{"compound": "orthorhombic In2Ge2Ga2TeSe5", "space_group": "Amm2, no. 38", "method": "HISS", "remark": "doubtful: the cell and its end members may not have kept one structure", "ΔH_mix relative to InGeGaTe3 (I4mm) and InGeGaSe3 (I4mm) [meV atom⁻¹]": -7.486}